First-principles data

Formula  Symmetry  Theory  Result
SrPdIn  P-62m  PET-MAD-S 1.6 (machine-learned potential)  unit cell volume (Z = 3) 222.1 Å³
BIr6Y2  Fm-3m  r²SCAN+rVV10  unit cell volume 546.8 Å³; number of atoms in the cell 36
In2Mg4Sn3  P-1  r2SCAN  unit cell volume 213.6 Å³; number of atoms in the cell 9
Mg2Pb4SSe4Te  C2/m  HSE06  unit cell volume 644.5 Å³; number of atoms in the cell 24; volume per atom 26.85 Å³
Pt6SeTe3  R3  PBEsol  unit cell volume (hexagonal axes) 606.7 Å³; number of formula units Z 3
HfNSiZr  R3m  PET-MAD-S 1.6 (machine-learned potential)  unit cell volume (hexagonal axes, Z = 3) 183.5 Å³; volume per atom 15.30 Å³
TiNb3Co4Si4  Pm  HSE06  unit cell volume 176.1 Å³; number of formula units Z 1
BaS3U  Pnma  r2SCAN  unit cell volume 569.6 Å³; number of atoms in the cell 20; volume per atom 28.48 Å³
O4SiSn  Cmmm  rigid-ion Morse (force field)  unit cell volume (12 atoms) 121.0 Å³
Pb4SeSnTe4  I4/mmm  GFN1-xTB (tight binding)  unit cell volume 570.4 Å³; number of formula units Z 2; volume per atom 28.52 Å³
AsNa2O4Tl  I-42m  SevenNet-l3i5 (machine-learned potential)  unit cell volume (16 atoms) 263.6 Å³; volume per atom 16.48 Å³
Cd2Hg6K3S12V  I222  r²SCAN+rVV10  unit cell volume 1262 Å³; number of atoms in the cell 48
AuPb2Sr  Cmcm  PET-OMAD-S (machine-learned potential)  unit cell volume 478.1 Å³; number of atoms in the cell 16; volume per atom 29.88 Å³
Cu2AsF  P1  r²SCAN+rVV10  unit cell volume (72 atoms) 1018 Å³
Ir2Ta  Cmcm  PET-OMat-S (machine-learned potential)  unit cell volume (12 atoms) 187.1 Å³
CN3NbTa3  Cm  r2SCAN  unit cell volume 212.1 Å³; number of atoms in the cell 16
Nb8V  I4/mmm  PBEsol  unit cell volume (18 atoms) 305.9 Å³
NiSi3Y  Cmmm  r²SCAN+D3  unit cell volume (20 atoms) 319.8 Å³; volume per atom 15.99 Å³
Be3Ti2Zn  R-3m  PBEsol  unit cell volume (hexagonal axes) 210.8 Å³; number of formula units Z 3
CsNdS2  R-3m  HSE06  unit cell volume (hexagonal axes, 12 atoms) 374.1 Å³
Br6CuNaPd  R3  r2SCAN  unit cell volume (hexagonal axes, Z = 3) 733.3 Å³; volume per atom 27.16 Å³
Ce2I2Si  P-3m1  r²SCAN+rVV10  unit cell volume (Z = 1) 180.7 Å³; volume per atom 36.13 Å³
F3RbV  P63/mmc  PBE  unit cell volume (Z = 2) 171.1 Å³; volume per atom 17.11 Å³
Co3Ni2Pt  P2/m  PET-OMat-S (machine-learned potential)  unit cell volume (Z = 1) 70.86 Å³; volume per atom 11.81 Å³